Compound, Space group, Case, Theory, Result
CrLi4GeO6, C2, -, r2SCAN+U, average Bader volume per Li atom 2.9 Å³; average Bader volume per Cr atom 6.7 Å³; average Bader volume per Ge atom 6.0 Å³; average Bader volume per O atom 12.8 Å³
titanium nitride Ti5N2, C2/c, (112) face, DFT (r2SCAN), vacuum work function 4.07 eV